formula & space group & functional & result \\
\hline
cubic LaPb$_{3}$ & Pm$\bar{3}$m, no. 221 & DFT-PBEsol & conventional cell volume 116.3 Å³; number of formula units Z 1 \\
monoclinic RuCu$_{5}$ & C2/m, no. 12 & DFT-r2SCAN & conventional cell volume 142.8 Å³; number of atoms in the cell 12 \\
full-Heusler Ni$_{2}$MnGe & - & DFT-r2SCAN & conventional cell volume 191.8 Å³; number of formula units Z 4 \\
orthorhombic MgZr$_{3}$Pt$_{2}$PdAl$_{2}$ & Amm2, no. 38 & BEEF-vdW & conventional cell volume (18 atoms) 332.6 Å³ \\
monoclinic magnesium hexafluorostannate & C2/m, no. 12 & DFT-r2SCAN & conventional cell volume 227.4 Å³; number of formula units Z 2 \\
MoNi5Al4 & P4/mmm & DFT-PBEsol & conventional cell volume (10 atoms) 119.4 Å³ \\
CdSnZn2O4 & P2/m & MACE-MPA-0 (machine-learned potential) & conventional cell volume (Z = 1) 100.6 Å³ \\
orthorhombic HfZrAl$_{5}$Si & Pmm2, no. 25 & DFT-r2SCAN & conventional cell volume (Z = 1) 133.7 Å³ \\
rhombohedral Hf$_{2}$ZrMn$_{9}$ & R$\bar{3}$m, no. 166 & DFT-r2SCAN & conventional cell volume (hexagonal axes) 563.0 Å³; number of atoms in the cell 36 \\
orthorhombic C$_{8}$H$_{8}$Cl$_{4}$N$_{4}$Pt & Cmce, no. 64 & r2SCAN+rVV10 & conventional cell volume 1210 Å³; number of formula units Z 4 \\
orthorhombic MgCd$_{2}$HgS$_{4}$ & Amm2, no. 38 & DFT-PBE & conventional cell volume 408.2 Å³; number of atoms in the cell 16; volume per atom 25.51 Å³ \\
anatase HfO2 & I41/amd & PET-MAD-S 1.6+D3(BJ) (machine-learned potential) & conventional cell volume 167.6 Å³; number of atoms in the cell 12; volume per atom 13.97 Å³ \\
trigonal U$_{4}$ReOsAl$_{6}$ & P$\bar{3}$m1, no. 164 & DFT-PBEsol & conventional cell volume (12 atoms) 211.6 Å³ \\
orthorhombic Ca$_{4}$Ag$_{3}$AuSb$_{4}$ & Imm2, no. 44 & DFT-PBEsol & conventional cell volume (24 atoms) 592.6 Å³ \\
thorutite (thorium titanate) & - & DFT-r2SCAN & conventional cell volume 232.0 Å³; number of formula units Z 2; volume per atom 12.89 Å³ \\
tetragonal Hg$_{4}$S$_{2}$SeTe & I$\bar{4}$2m, no. 121 & PET-MAD-S 1.6 (machine-learned potential) & conventional cell volume (16 atoms) 467.8 Å³ \\